Calculated properties

r²SCAN predicts that a fluorine-for-nitrogen substitution adjacent to a calcium-for-gallium substitution (FN–CaGa) in wurtzite gallium nitride has a (+/-) CTL above the VBM of 2.52 eV.
r²SCAN with HSE06 band edges predicts that a carbon interstitial defect (Cᵢ) in beta-silicon nitride (P6₃/m) has a (4+/3+) CTL above the VBM of 0.12 eV, a (4+/3+) CTL below the CBM of 5.65 eV, a (3+/2+) CTL above the VBM of 0.48 eV, a (3+/2+) CTL below the CBM of 5.29 eV, a (2+/+) CTL above the VBM of 0.88 eV and a (2+/+) CTL below the CBM of 4.89 eV.
r²SCAN+rVV10 with HSE06 band edges gives a tin-for-bismuth substitution (SnBi) in monoclinic Bi₂SrO₄ (C2/m) (site multiplicity 4, Wyckoff letter i, coordinates 0.42, 0, 0.73) a (+/-) CTL above the VBM of 2.08 eV and a (+/-) CTL below the CBM of 1.65 eV.
HSE06 predicts that an arsenic-for-tellurium substitution (AsTe) in rhombohedral indium monotelluride (R3̄m) has a (0/-) CTL above the VBM of 0.03 eV and a (0/-) CTL below the CBM of 0.93 eV.
HSE06 predicts that a magnesium-for-lithium substitution (MgLi) in rhombohedral Nb₇TaLi₈O₂₄ (R3) (site 9b, x/a = 0.17, y/b = 0.83, z/c = 0.33) (remark: further charges may be stable) has a (+/0) CTL above the VBM of 4.52 eV and a (+/0) CTL below the CBM of 0.61 eV.
HSE06 predicts that a magnesium-for-indium substitution (MgIn) in rhombohedral InCdSbTe (R3m) has a (0/-) CTL above the VBM of 0.03 eV and a (0/-) CTL below the CBM of 0.78 eV.
HSE06 predicts that Sr on Cs's site in Cs3ZnH5 (I4/mcm) (site 8h at 0.18 0.68 0) has a (+/0) CTL above the VBM of 3.61 eV, a (+/0) CTL below the CBM of 0.10 eV, a (0/-) CTL above the VBM of 3.64 eV and a (0/-) CTL below the CBM of 0.06 eV.
HSE06 predicts that interstitial N in YSi3N5 (P212121) has a (+/-) CTL above the VBM of 2.35 eV, a (+/-) CTL below the CBM of 2.80 eV, a (-/3-) CTL above the VBM of 3.01 eV and a (-/3-) CTL below the CBM of 2.13 eV.
HSE06 gives a nitrogen vacancy (VN) in monoclinic C₁₄H₈Cu₂N₆O (C2/c) (site (0.13, 0.18, 0.13), multiplicity 8, Wyckoff letter f) a (0/-) CTL above the VBM of 0.93 eV and a (0/-) CTL below the CBM of 0.91 eV.
HSE06 gives the aluminum self-interstitial (Alᵢ) in Al₅₀N₅₀ glass (⟨…⟩ over sites) (remark: this method failed its lab check in oxides; a learned potential made the glass; the carrier often lies away from the defect) a (3+/+) CTL above the VBM of 2.06 eV and a (3+/+) CTL below the CBM of 1.46 eV.
HSE06 gives Sb on Ge's site in Al2GeO4F2 (Pnma) a (+/0) CTL above the VBM of 4.28 eV, a (+/0) CTL below the CBM of 2.19 eV, a (0/-) CTL above the VBM of 4.49 eV and a (0/-) CTL below the CBM of 1.98 eV.
r²SCAN with HSE06 band edges gives interstitial H in Ba2ZnGe2O7 (P-421m) a (+/-) CTL above the VBM of 3.59 eV and a (+/-) CTL below the CBM of 1.45 eV.
HSE06 gives an ytterbium-for-magnesium substitution (YbMg) in rhombohedral ordered MgSe₀.₅S₀.₅ (R3̄m) a (+/0) CTL above the VBM of 1.29 eV and a (+/0) CTL below the CBM of 1.61 eV.
HSE06 gives interstitial Ag in amorphous WO3 (mean over sites) (remark: this method failed its lab check; a learned potential made the glass; the carrier often lies away from the defect) a (3+/+) CTL above the VBM of 1.26 eV and a (3+/+) CTL below the CBM of 2.50 eV.
HSE06 predicts that a platinum vacancy (VPt) in rhombohedral PtZnBa₃O₆ (R3̄c) has a (2-/3-) CTL above the VBM of 1.07 eV, a (2-/3-) CTL below the CBM of 3.24 eV, a (3-/4-) CTL above the VBM of 1.38 eV and a (3-/4-) CTL below the CBM of 2.93 eV.
HSE06 gives a phosphorus vacancy (VP) in monoclinic yttrium pentaphosphide (P2₁/m) (Wyck. 4f, x/a = 0.29, y/b = 0.53, z/c = 0.4) a (+/0) CTL above the VBM of 0.67 eV and a (+/0) CTL below the CBM of 0.04 eV.